Computed values

formula & space group & system & method & remark & result & lab value \\
\hline
Pr2MgNi2 & P4/mbm & - & r²SCAN & - & C$_{v}$(50 K) 58.0 J/(mol K); C$_{v}$(100 K) 97.5 J/(mol K); C$_{v}$(200 K) 116.5 J/(mol K); C$_{v}$(298 K) 121.0 J/(mol K); C$_{v}$(600 K) 124.0 J/(mol K); C$_{v}$(1000 K) 124.5 J/(mol K) & - \\
Bi$_{2}$InBa$_{2}$ & P4/mbm & - & r2SCAN+rVV10 & - & E$_{hull}$ 95 meV per atom; cohesion energy 3.29 eV atom⁻¹; N(E$_{F}$) 0.41 per eV per atom; Sommerfeld parameter γ from the bare DOS at E$_{F}$ 4.80 mJ/(mol K²); density 7.01 g/cc; spin-orbit-corrected formation energy per atom -0.849 eV atom⁻¹ & - \\
α-B & R$\bar{3}$m & - & r²SCAN & - & lowest q = 0 optical phonon frequency ν$_{opt}$ (minus sign if imaginary) 487.0 1/cm; mean linear thermal expansivity at room temperature 3.513 ppm/°C; linear thermal expansion coefficient perpendicular to the c axis at room temperature 3.800 ppm/°C; α$_{c}$ at room temperature 2.940 ppm/°C; heat-capacity-weighted average of the mode Grüneisen parameters at room temperature 0.912; heat capacity at room temperature under constant pressure 10.83 J/(mol K) & B (phase not stated): linear thermal expansion coefficient 5 10⁻⁶/K (273 to 373 K), linear thermal expansion coefficient 5 10⁻⁶/K (296 K, boron fibre, density 2.4 g/cm3); B (rhombohedral, R-3m): heat capacity 11.09 J/(mol K) (293 K); B (β, R-3m): Grüneisen parameter 1 (high-temperature limit, thermal expansion data) \\
Zr$_{3}$GeN & Cmcm & - & r2SCAN, harmonic & - & edge wavenumber ratio ν$_{high}$/ν$_{low}$ for the first gap in the r2SCAN lattice vibration spectrum (1 in the absence of a gap) 1.63; ZPVE (r²SCAN) 44.4 meV per atom; r²SCAN-calculated S$_{vib}$ at 298 K 129.5 J/(mol K) & - \\
PdNi4 & - & (100) film, about 7 Å thick ({211} on the underlying cubic axes), with Pt for the outermost Ni & PBEsol+DMFT & - & Sommerfeld coefficient 84.85 mJ/(mol K²) & - \\
Au$_{6}$Cu$_{5}$Ge & Cmmm & - & r²SCAN & - & E$_{hull}$ 56 meV per atom; cohesion energy 3.65 eV atom⁻¹; N(E$_{F}$) 0.31 per eV per atom; Sommerfeld parameter γ from the bare DOS at E$_{F}$ 8.8 mJ/(mol K²); density 14.51 g/cc; spin-orbit-corrected formation energy per atom -0.001 eV atom⁻¹ & - \\
Al$_{4}$CoPt$_{2}$Ir & Cmmm & - & PBEsol+DMFT & - & Sommerfeld coefficient 7.064 mJ/(mol K²) & - \\
amorphous Si70N30 at 2.268 g/cm³ & - & - & r2SCAN+rVV10 & a learned potential made the glass & S$_{vib}$(300 K) 1.90 k_B per atom; ZPE 81.0 meV per atom & - \\